Simulation summary

compound & symmetry & theory & N(E$_{F}$) [per eV per atom] \\
\hline
LaScZnGa & F-43m & DFT-r2SCAN & 0.76 \\
GaCoTi$_{4}$ & No. 124 & DFT-r2SCAN & 1.17 \\